Calculated properties

DFT-PBEsol run on PtPdTe₂Se₂ (space group P2₁/c) finished: cell volume = 257.7 Å³, number of formula units Z = 2, volume per atom = 21.48 Å³
r2SCAN+D3(BJ) run on NbSe₂ (space group C2/m) (remark: doubtful: the cell's symmetry or starting geometry may have kept it from a lower structure) finished: cell volume (Z = 2) = 130.7 Å³